Simulation summary

HSE06 hybrid DFT predicts that Cl$_9$K$_2$Ta$_3$ (space group C2/m, #12) has a computed minimum vertical gap between the valence and conduction bands of 1.93 eV.
r2SCAN meta-GGA gives BaLa2Ga6 (space group P6/mmm) an incompressibility of 61 GPa.
HSE06 hybrid DFT predicts that GaLaPd$_2$ (space group R-3m, #166) has a lowest optical-branch frequency at the BZ center (negative for an imaginary mode) of 85.07 cm^-1.
r2SCAN meta-GGA gives a film of α-FeSi$_2$ on β-Ga$_2$O$_3$ (001) a specific interface energy γ$_i$ of 1.03 J m⁻².